| Compound | Space group | Theory | Remark | B/G ratio | Longitudinal sound velocity [km/s] | S-wave velocity VS [km/s] | Average elastic wave velocity vm [km/s] | θD [K] | Minimum lattice thermal conductivity κ_min [W m⁻¹ K⁻¹] |
|---|---|---|---|---|---|---|---|---|---|
| Ga₂RhY₂ | C2/m | r2SCAN | metallic, and in good metals electrons carry most of the heat | 2.09 | 4.67 | 2.53 | 2.82 | 304 | 0.71 |
| InMgSr₆ | I4/mmm | r2SCAN | metallic, and in good metals electrons carry most of the heat | 1.48 | 3.23 | 1.92 | 2.13 | 178 | 0.31 |
| MgPt4Zn2Ge | P4/mmm | r2SCAN | metallic, and in good metals electrons carry most of the heat | 2.79 | 4.30 | 2.12 | 2.38 | 289 | 0.79 |
| CuHfSi | I4/mmm | r2SCAN | metallic, and in good metals electrons carry most of the heat | 1.56 | 5.48 | 3.22 | 3.57 | 430 | 1.1 |
| Al₂AuNi₃Hf₂ | P3m1 | r2SCAN | metallic, and in good metals electrons carry most of the heat | 1.95 | 5.12 | 2.82 | 3.15 | 378 | 0.98 |
| Zn₃Ag₂Pd | P4/mmm | r2SCAN | metallic, and in good metals electrons carry most of the heat | 4.11 | 4.05 | 1.74 | 1.96 | 237 | 0.69 |
| Ge₃As₂Te₆ | R3̄m | r2SCAN+rVV10 | - | 1.39 | 3.57 | 2.16 | 2.39 | 237 | 0.49 |
| Al₃Zr₁₂Hf | P4/mmm | r2SCAN | metallic, and in good metals electrons carry most of the heat | 1.99 | 5.00 | 2.74 | 3.06 | 327 | 0.75 |
| PbCuAsS3 | Pmn21 | r2SCAN | - | 1.79 | 3.19 | 1.80 | 2.01 | 209 | 0.47 |
| SnMn₂F₈ | C2/m | r2SCAN+U | - | 2.57 | 4.54 | 2.30 | 2.57 | 329 | 0.93 |
| Pd5Ge | C2/m | r2SCAN | metallic, and in good metals electrons carry most of the heat | 4.34 | 4.46 | 1.87 | 2.12 | 256 | 0.75 |
| Ir₂BaO₆ | R3 | r2SCAN | - | 1.99 | 4.51 | 2.48 | 2.76 | 330 | 0.85 |
| PaCsH₂Cl₈ | P1̄ | r2SCAN+rVV10 | - | 1.78 | 2.46 | 1.39 | 1.55 | 154 | 0.33 |
| PdTi₂Si₂ | P4/mbm | r2SCAN | metallic, and in good metals electrons carry most of the heat | 1.63 | 7.22 | 4.19 | 4.65 | 565 | 1.4 |
| Mg₄La₃Si₄ | Immm | r2SCAN | metallic, and in good metals electrons carry most of the heat | 1.38 | 5.60 | 3.40 | 3.75 | 390 | 0.84 |
| Ni₅HfB₂ | Immm | r2SCAN | metallic, and in good metals electrons carry most of the heat | 2.09 | 6.36 | 3.44 | 3.83 | 524 | 1.6 |
| MoTiS₃ | P2₁/m | r2SCAN | metallic, and in good metals electrons carry most of the heat | 1.49 | 6.18 | 3.68 | 4.07 | 472 | 1.1 |
| SnRuMg₂ | P6₃/mmc | r2SCAN | metallic, and in good metals electrons carry most of the heat | 2.34 | 4.97 | 2.59 | 2.90 | 322 | 0.79 |
| GaNiAg₂F₈ | P2/m | r2SCAN+U | - | 3.03 | 3.49 | 1.67 | 1.88 | 236 | 0.67 |
| Mn₄NbTa₃ | Pmmm | r2SCAN | metallic, and in good metals electrons carry most of the heat | 2.02 | 5.73 | 3.13 | 3.49 | 430 | 1.1 |
| LuBiB₂O₆ | R3̄ | r2SCAN | - | 2.50 | 5.67 | 2.90 | 3.24 | 421 | 1.2 |
| spinel manganese(IV) oxide | - | r2SCAN+U | - | 1.49 | 6.96 | 4.15 | 4.59 | 616 | 1.7 |
| Sn₄InV | P4/mcc | r2SCAN | metallic, and in good metals electrons carry most of the heat | 2.03 | 3.30 | 1.80 | 2.00 | 206 | 0.46 |
| In₂Zn₃Sr₃ | Cmcm | r2SCAN | metallic, and in good metals electrons carry most of the heat | 2.07 | 3.43 | 1.86 | 2.07 | 204 | 0.43 |